First-principles data

We ran r2SCAN on Mg2HgS3 (space group Cmc21) and found that its computed direct band gap is 2.42 eV. When Cs2PdSe8 (space group No. 142) (based on the r²SCAN-rVV10 crystal structure) is calculated with HLE17, the computed direct band gap is 1.47 eV.